Computed values

Compound & Method & Unit-cell volume (24 atoms) [Å³] \\
\hline
C15 Cr2Nb & PET-OMAD-S (machine-learned potential) & 324.6 \\